First-principles data

Formula; Space group; System; Theory; Remark; E_form [eV atom⁻¹]
K2Sn(OH)6; R-3, no. 148; -; r2SCAN meta-GGA; -; -1.45
NaSrPbNbO6; F-43m, no. 216; -; BEEF-vdW; -; -2.12
ScCoCuAl; F-43m, no. 216; -; r2SCAN meta-GGA; -; -0.40
Ni6CoSi7; P4/mmm, no. 123; -; MS-PBEl; doubtful: it includes the strain energy of another functional's geometry; -0.29
Co4Ta2O9; P-3c1; -; r2SCAN+U+rVV10; -; -2.16
Ca2MgNiGa6; P-3m1; -; r2SCAN meta-GGA; -; -0.41
Mg2PbHgTe4; P3m1, no. 156; -; DFT (PBEsol); -; -0.46
Ca3ScRhO6; R-3c, no. 167; -; r2SCAN meta-GGA; -; -2.88
Li3Y2NpTe6; C2/m, no. 12; -; r2SCAN+rVV10; -; -1.45
Pa2Pu2S7; Cm; -; r2SCAN meta-GGA; -; -2.02
Ca2Cu3Mn3Tc8O24; Pm-3, no. 200; -; r2SCAN+U; -; -1.84
Ir5GaAl4; P4/mmm, no. 123; -; DFT-LDA; doubtful: it includes the strain energy of another functional's geometry; -0.83
Cs3K2Al3TiF18; Cm; -; r2SCAN meta-GGA; -; -3.59
LiAgSO4; I-4; -; vdW-DF; -; -1.32
EuMn4Al8; I4/mmm, no. 139; -; r2SCAN meta-GGA; -; -0.31
Co2TaSi2; I4/mmm, no. 139; -; r2SCAN+rVV10; doubtful: it includes the strain energy of another functional's geometry; -0.45
NaCuMn4Te6; Cm, no. 8; -; r2SCAN meta-GGA; -; -0.47
TiNbC; P3m1, no. 156; superlattice with a 1 + 1 repeat; MACE-MPA-0 (machine-learned potential); -; -0.62
KRh4Sb12; Im-3, no. 204; -; r2SCAN meta-GGA; -; -0.47
RbGd3F10; P63mc, no. 186; -; r2SCAN meta-GGA; -; -4.23
CrV2MoN4; P-3m1, no. 164; P-3m1 site ordering, fraction of unlike pairs = 9%; DFT (PBEsol); -; -1.01
Ba2Ga3Al4Si; P-4m2, no. 115; -; r2SCAN meta-GGA; -; -0.38
Ta4WMoPt2; Amm2; -; HSE06 hybrid DFT; doubtful: it includes the strain energy of another functional's geometry; -0.40
SrPtGa2; R-3m, no. 166; -; HSE06 hybrid DFT; -; -0.74
Rh2Pd3; R-3m, no. 166; -; r2SCAN meta-GGA; -; 0.03
Ti3Ni3PdAs4; Pm, no. 6; -; r2SCAN meta-GGA; -; -0.75
Ac2MnSbS6; P21/c; -; r2SCAN meta-GGA; -; -1.57
SrCaCoF7; Pnma, no. 62; -; r2SCAN+U; -; -3.41
Cu3Ni2AgIn2; R3m, no. 160; -; r2SCAN+rVV10; doubtful: it includes the strain energy of another functional's geometry; 0.07
MgZnPbSnSe4; P2/m, no. 10; -; DFT-LDA; doubtful: it includes the strain energy of another functional's geometry; -0.57
Zr4SeS; C2/m, no. 12; -; r2SCAN meta-GGA; -; -1.13
NH4Te2; I-42m, no. 121; -; r2SCAN+rVV10; -; -0.22